DFT results

alpha-manganese(III) oxide (Ia-3) / DFT-r2SCAN / conventional cell volume (Z = 16): 835.6 Å³ / volume per atom: 10.44 Å³
Ge₃Si₆C (Cm) / DFT-r2SCAN / conventional cell volume (Z = 2): 375.9 Å³
YAl(BO3)2 (R-3) / DFT-r2SCAN / conventional cell volume (hexagonal axes, 30 atoms): 292.2 Å³
In₅P₂As₃ (Imm2) / DFT-PBEsol / conventional cell volume: 538.2 Å³ / number of formula units Z: 2
Y₂GeTe₇ (Cmmm) / r²SCAN+D4 / conventional cell volume (Z = 2): 596.6 Å³
Cu₂CdGeSe₂Te₂ (C2) / MACE-MPA-0 (machine-learned potential) / conventional cell volume: 429.1 Å³ / number of atoms in the cell: 16
RePt₉ (P-6m2) / DFT-PBEsol / conventional cell volume (10 atoms): 151.2 Å³
LaSbTe (P4/nmm) / MACE-MPA-0 (machine-learned potential) / conventional cell volume (6 atoms): 191.0 Å³ / volume per atom: 31.83 Å³
LiNb₂B₆ (P6/mmm) / DFT-r2SCAN / conventional cell volume (9 atoms): 80.37 Å³
Co2AlFe (P4/mmm) / EAM (force field) / conventional cell volume: 48.21 Å³ / number of atoms in the cell: 4
LaOBr (lanthanum oxybromide) (P4/nmm) / DFT-HSE06 (remark: doubtful: it relaxed to a cell whose proportions differ from the given one's by over 8%) / conventional cell volume: 141.5 Å³ / number of atoms in the cell: 6
RbLaIn₄I₈ (Pnnm) / r²SCAN+rVV10 / conventional cell volume: 1233 Å³ / number of atoms in the cell: 28
BeTiN₂ (P3m1) / DFT-r2SCAN / conventional cell volume (Z = 1): 35.40 Å³ / volume per atom: 8.850 Å³
Ti₂CrPt₉ (P4/mmm) / DFT-r2SCAN / conventional cell volume: 180.1 Å³ / number of formula units Z: 1 / volume per atom: 15.01 Å³
Ge₃N₂ (R-3m) / DFT-HSE06 / conventional cell volume (hexagonal axes): 188.9 Å³ / number of atoms in the cell: 15
FeCo₄Pt₃ (Immm) / DFT-r2SCAN / conventional cell volume (16 atoms): 206.1 Å³
Co₃Al₂B₂ (Cmmm) / DFT-r2SCAN / conventional cell volume (14 atoms): 135.2 Å³
PrAgSe₂ (P2₁/c) / DFT-r2SCAN / conventional cell volume: 399.4 Å³ / number of atoms in the cell: 16
MgPt (P4/mmm) / DFT-r2SCAN / conventional cell volume: 30.92 Å³ / number of formula units Z: 1 / volume per atom: 15.46 Å³
LiSi₂P₃ (Cc) / r²SCAN+rVV10 / conventional cell volume (Z = 4): 448.8 Å³
Mn3Fe4Co (P2/m) / DFT-PBEsol / conventional cell volume (Z = 1): 85.91 Å³
beta-nickel(II) sulfide / DFT-r2SCAN / conventional cell volume (hexagonal axes): 251.3 Å³ / number of atoms in the cell: 18 / volume per atom: 13.96 Å³
wurtzite gallium arsenide / GFN1-xTB (tight binding) / conventional cell volume (Z = 2): 96.30 Å³
WCoNi₂ (F-43m) / SevenNet-l3i5 (machine-learned potential) / conventional cell volume (16 atoms): 192.6 Å³
NaCoO2 (Pmmn) / DFT-PBEsol / conventional cell volume (Z = 2): 76.47 Å³
HfNi₃B₂ (P6/mmm) / DFT-r2SCAN / conventional cell volume (Z = 1): 61.98 Å³
NaO₃I (P2₁3) / DFT-PBEsol / conventional cell volume: 311.6 Å³ / number of atoms in the cell: 20
ZnRhIn₂ (P4/mmm) / vdW-DF3-opt1 / conventional cell volume: 69.86 Å³ / number of atoms in the cell: 4
chalcopyrite copper gallium diselenide (I-42d) / DFT-PBEsol / conventional cell volume: 343.6 Å³ / number of formula units Z: 4 / volume per atom: 21.47 Å³
LaCo₂In₂B (P4/mmm) / DFT-HSE06 (remark: doubtful) / conventional cell volume: 106.8 Å³ / number of formula units Z: 1 / volume per atom: 17.79 Å³
MgZr₆Sn (P-6m2) / DFT-PBEsol / conventional cell volume (Z = 1): 172.7 Å³
TiNiCo₄ (F-43m) / DFT-PBEsol / conventional cell volume (24 atoms): 273.4 Å³